When Ca2LaYGa4Si2Ge2 (space group C2/m, monoclinic) is calculated with DFT (r2SCAN), the cell volume V is 531.3 Å³ and the number of atoms in the cell is 24. When KScS2 (space group R-3m) is calculated with SOGGA, the unit cell volume (hexagonal axes) is 265.5 Å³, the number of formula units Z is 3 and the volume per atom is 22.13 Å³. We ran SevenNet-0 (machine-learned potential) on rutile TaO2 and found that its unit cell volume is 71.85 Å³ and its number of formula units Z is 2. When K2CaSnO4 (space group P2/m, monoclinic) is calculated with DFT (r2SCAN), the unit cell volume (Z = 1) is 119.9 Å³.